r2SCAN+U predicts that triclinic O13Si4V4 [P-1, triclinic] has a unit cell volume of 472.5 Å³, a number of atoms in the cell of 42 and a volume per atom of 11.25 Å³.

hybrid DFT (HSE06) gives RbRuF6 [R-3m] a unit cell volume (hexagonal axes, 24 atoms) of 416.9 Å³ and a volume per atom of 17.37 Å³.

DFT (PBE) predicts that tetragonal Al2CuNi [P4/mmm, tetragonal] has a unit cell volume (4 atoms) of 50.73 Å³.

PET-OMat-S (machine-learned potential) gives rhombohedral Ge2SbTa [R3m, rhombohedral] (remark: doubtful: it relaxed to a cell whose proportions differ from the given one's by over 8%) a unit cell volume (hexagonal axes) of 254.5 Å³, a number of atoms in the cell of 12 and a volume per atom of 21.21 Å³.

DFT (PBE) gives CuAl [P-6m2] a unit cell volume of 27.50 Å³ and a number of formula units Z of 1.

DFT (r2SCAN) gives orthorhombic In3P2Sb [Pmm2, orthorhombic] a unit cell volume of 343.6 Å³, a number of atoms in the cell of 12 and a volume per atom of 28.64 Å³.

PET-OMat-S (machine-learned potential) predicts that monoclinic Ge4MnTa [C2/m, monoclinic] has a unit cell volume of 184.3 Å³ and a number of formula units Z of 2.

vdW-DF-cx gives cubic IrNaO6Rb2 [Fm-3m, cubic] a unit cell volume of 604.8 Å³, a number of atoms in the cell of 40 and a volume per atom of 15.12 Å³.

DFT (r2SCAN) predicts that Ca4In2Te5 [R-3m] has a unit cell volume (hexagonal axes, 33 atoms) of 1072 Å³ and a volume per atom of 32.50 Å³.

r2SCAN+U+rVV10 predicts that C2H7FeO8P [P21/c] has a unit cell volume (Z = 4) of 638.4 Å³ and a volume per atom of 8.400 Å³.

DFT (PBEsol) gives cooperite (PtS) a unit cell volume (Z = 2) of 73.07 Å³ and a volume per atom of 18.27 Å³.

WC gives Pt [Fm-3m] a unit cell volume of 60.94 Å³ and a number of atoms in the cell of 4.